Calculated properties

Q: What does Boltzmann equation in the hybrid HSE06, with Se's mass set to 32.1 give for Nd2O2Se (P-3m1) (temperature: 300, mass of: Se, mass: 32.1)?
A: The direction-averaged lattice thermal conductivity κ_lat at 300 K from the HSE06 phonon BTE with one element's atomic mass altered is 12.29 W m-1 K-1, the phonon thermal conductivity κph in the best heat-conducting direction at 300 K from HSE06 Boltzmann transport, with the mass of one atomic species altered is 13.47 W m-1 K-1, the lowest directional κL at 300 K from the HSE06 phonon Boltzmann transport equation with one element's mass modified is 9.94 W m-1 K-1, the HSE06 BTE anisotropy factor of κ_lat (max/min over directions) at T = 300 K with the mass of one atomic species changed is 1.35, the average κL without isotope scattering at 300 K (HSE06 BTE, one element's mass modified) is 12.64 W m-1 K-1 and the mean relative phonon linewidth at 300 K (BTE, HSE06, one element's mass changed) is 1.40 %.

Q: What does Boltzmann equation in the hybrid HSE06, with Pt's mass set to 72.6 give for CuPtF6 (P-1) (temperature: 300, mass of: Pt, mass: 72.6) (remark: without scattering by spins)?
A: The direction-averaged lattice thermal conductivity κ_lat at 300 K from the HSE06 phonon BTE with one element's atomic mass altered is 3.12 W m-1 K-1, the phonon thermal conductivity κph in the best heat-conducting direction at 300 K from HSE06 Boltzmann transport, with the mass of one atomic species altered is 3.98 W m-1 K-1, the lowest directional κL at 300 K from the HSE06 phonon Boltzmann transport equation with one element's mass modified is 2.16 W m-1 K-1, the HSE06 BTE anisotropy factor of κ_lat (max/min over directions) at T = 300 K with the mass of one atomic species changed is 1.84, the average κL without isotope scattering at 300 K (HSE06 BTE, one element's mass modified) is 3.12 W m-1 K-1 and the lattice thermal conductivity along the a axis at 300 K from the Boltzmann transport equation using HSE06, with the mass of one element altered is 3.16 W m-1 K-1.